DFT results

DFT (r2SCAN) run on Pd-Cu-Ag compound Pd₂Cu₅Ag₂ in C2/m, no. 12 finished: distance between the nearest palladium and copper atoms = 2.55 Å, shortest Cu–Cu distance = 2.56 Å, distance between the nearest copper and silver atoms = 2.58 Å